r2SCAN + SOC gives CB electrons in Ti2CS in P63/mmc (remark: The undoped crystal's own electrons and holes change the coefficient by 10 μV/K or more up to 10²¹ per cm³ at 300 K, up to 10²¹ at 600 K and up to 10²¹ at 900 K, and the second set's often at heavier doping and lower temperature too. Those values hang on the overlap, and on giving electrons and holes the same relaxation time. r2SCAN can close a real gap) a 300 K Seebeck coefficient when doped to 1e+18 carriers per cubic centimeter of -23 μV/K, a 300 K Seebeck coefficient when doped to 1e+19 carriers per cubic centimeter of -23 μV/K, a 300 K Seebeck coefficient when doped to 1e+20 carriers per cubic centimeter of -24 μV/K and a 300 K Seebeck coefficient when doped to 1e+21 carriers per cubic centimeter of -27 μV/K. DFT (r2SCAN) gives Sc5Te2 in Cmcm a worst-axis resistivity scaling figure of merit ρ0 × λ of 96.9 ×10⁻¹⁶ Ω m² and a degree of spin polarization of the current of 4 %. r2SCAN+rVV10 gives Tl5PuTe4 in C2/m an average volume per atom of 34.7 A^3/atom. DFT (r2SCAN) predicts that Bi2RuAlO6 in R-3 ((0001) plane strained biaxially by +0.5%) has a (0001) out-of-plane strain of -0.320 %. DFT (r2SCAN) predicts that LaPd6P4 in P-6m2 has a Fermi-level DOS projected onto La 5d orbitals (per eV per La atom) of 0.31, a Fermi-level DOS projected onto La 4f orbitals (per eV per La atom) of 0.079, a Fermi-level DOS projected onto Pd 4d orbitals (per eV per Pd atom) of 0.31 and a Fermi-level DOS projected onto P 3p orbitals (per eV per P atom) of 0.43. CAM-B3LYP gives Zr2PtNiGe2 in R3m a B0 of 159 GPa. r2SCANh gives AgBO2 in Cc an average volume per atom of 14.5 A^3/atom. DFT (r2SCAN) gives Sc4ZrN4 in I4/m a percent change in lattice parameter a per 1% change in volume of 0.35 and a percent c-axis strain at 1% volumetric strain of 0.30.